| Compound | Space group | Case | Theory | Result |
|---|---|---|---|---|
| LiCu2VO4 | I-42m | - | r²SCAN+U | mass density 4.58 g/cm³; E_compound − E_competing phases 10 meV atom⁻¹ |
| rock-salt rubidium hydride | - | strontium substituting for rubidium, in equilibrium with the host's decomposition products | r²SCAN+rVV10 with HSE06 band edges | formation energy at the VBM for charge state +1 -2.30 eV; formation energy at the VBM for charge state 0 1.47 eV |
| Ti3SnO8 | Cmmm | - | HSE06, on the structure from r²SCANh | high-frequency dielectric constant (HSE06) 5.38 |
| Ca4Ga3Si | Pmm2, #25 | - | r2SCAN meta-GGA | bulk modulus B 44 GPa |
| MnPdAsO6 | C2/c, #15 | - | HSE06 hybrid DFT | highest Mn on-site moment magnitude within atom-centered spheres 3.42 μ_B |
| spinel tin(IV) nitride | Fd-3m, #227 | nitrogen vacancy | r²SCAN with HSE06 band edges | zero-phonon transition energy for electron capture by the q = +2 defect 0.89 eV; mean energy of the phonons coupled to electron capture by a center of charge +2 41 meV; classical ΔEb for nonradiative electron capture at charge +2 0.11 eV |
| SrBiO3 | P21/c, #14 | - | r2SCAN meta-GGA | stiffness matrix element C46 4.8 GPa |
| Co3Al2Si | P4/mmm, #123 | - | r2SCAN meta-GGA | ρλ along the worst axis 17.0 ×10⁻¹⁶ Ω m²; spin polarization of the current 40 % |
| Ra4NiRe2O12 | R-3m, #166 | - | r²SCAN+U | VB effective density of states at room temperature 6.6e+20 cm^-3; valence-band separation Ev1 − Ev2 within the VBM spin channel 0.00 eV; splitting between the highest spin-up and highest spin-down valence states 0.01 eV |
| Ru2CoNi3Al6 | P3m1, #156 | - | r²SCAN+rVV10 | N(E) within ~0.4 eV of EF 0.461 states/eV per atom |
| MnZn3 | Pnma | - | r2SCAN meta-GGA | computed band gap 0.00 eV |
| In3GeO6 | Cmc21 | - | r2SCAN meta-GGA | root mean square displacement (RMSD) of O along the crystallographic a axis at 298 K 0.097 Å; rms displacement of O along the b axis at 298 K 0.096 Å; 298 K rms displacement ⟨u_c²⟩^(1/2) of oxygen atoms 0.094 Å |
| Ba2Ni2PdO5 | I-4m2, #119 | - | r2SCAN meta-GGA | E_form -1.63 eV/atom |
| V2SiO4 | Pnma, #62 | - | r²SCAN+U | b-axis hole mass mh,b 7.2 m₀; effective mass of holes in the c direction 8.3 m₀ |
| BaBi6O4(PO4)4 | P-1 | at 300 K | r2SCAN meta-GGA | lattice thermal conductivity (κl) along [100] 1.0 W/mK; lattice contribution to the b-axis thermal conductivity 0.79 W/mK; lattice thermal conductivity along [001] 0.86 W/mK |
| Sc2GeTe4 | C2/m, #12 | neutral scandium vacancy, μ_Sc at the Sc-rich limit | r²SCAN+rVV10 | ΔEf without atomic relaxation 5.19 eV |